Crystal; Space group; Functional; Volume of the conventional unit cell [Å³]; Number of formula units Z
Y₆InAs₂Te₃; C2/m; r²SCAN+rVV10; 663.4; 2